According to Boltzmann equation in r2SCAN+rVV10, with Zn's mass set to 24.3, MgZnS2 [P-4m2] (temperature: 300, mass of: Zn, mass: 24.3) has a Tr(κph)/3 at room temperature from the phonon Boltzmann equation at the r2SCAN level, with one atomic species assigned a different mass of 33.99 W/m-K, a phonon thermal conductivity κph in the highest-κ direction at room temperature, from the Boltzmann equation with r2SCAN and a modified mass for one element of 35.38 W/m-K, a r2SCAN BTE phonon thermal conductivity κph in the direction of poorest heat conduction at room temperature, with one element assigned a different mass of 31.21 W/m-K, a lattice thermal conductivity anisotropy κ_max/κ_min at room temperature with one element's mass changed (BTE, r2SCAN) of 1.13, an isotopically pure average lattice thermal conductivity at room temperature (r2SCAN, BTE, one element's mass changed) of 35.71 W/m-K and a mean relative phonon linewidth at room temperature (BTE, r2SCAN, one element's mass changed) of 0.68 %.
At the Boltzmann equation in r2SCAN+rVV10, with Tl's mass set to 114.8 level, In3TlP4 [P-43m] (temperature: 300, mass of: Tl, mass: 114.8) shows a Tr(κph)/3 at room temperature from the phonon Boltzmann equation at the r2SCAN level, with one atomic species assigned a different mass of 33.91 W/m-K, a phonon thermal conductivity κph in the highest-κ direction at room temperature, from the Boltzmann equation with r2SCAN and a modified mass for one element of 33.91 W/m-K, a r2SCAN BTE phonon thermal conductivity κph in the direction of poorest heat conduction at room temperature, with one element assigned a different mass of 33.91 W/m-K, a lattice thermal conductivity anisotropy κ_max/κ_min at room temperature with one element's mass changed (BTE, r2SCAN) of 1.00, an isotopically pure average lattice thermal conductivity at room temperature (r2SCAN, BTE, one element's mass changed) of 34.10 W/m-K and a mean relative phonon linewidth at room temperature (BTE, r2SCAN, one element's mass changed) of 0.32 %.
At the Boltzmann equation in r2SCAN, with Si's mass set to 47.9 level, ordered Ge0.75Si0.25O2 [Cmmm] (temperature: 300, mass of: Si, mass: 47.9) shows a Tr(κph)/3 at room temperature from the phonon Boltzmann equation at the r2SCAN level, with one atomic species assigned a different mass of 41.82 W/m-K, a phonon thermal conductivity κph in the highest-κ direction at room temperature, from the Boltzmann equation with r2SCAN and a modified mass for one element of 52.22 W/m-K, a r2SCAN BTE phonon thermal conductivity κph in the direction of poorest heat conduction at room temperature, with one element assigned a different mass of 34.60 W/m-K, a lattice thermal conductivity anisotropy κ_max/κ_min at room temperature with one element's mass changed (BTE, r2SCAN) of 1.51, an isotopically pure average lattice thermal conductivity at room temperature (r2SCAN, BTE, one element's mass changed) of 43.75 W/m-K and a mean relative phonon linewidth at room temperature (BTE, r2SCAN, one element's mass changed) of 0.80 %.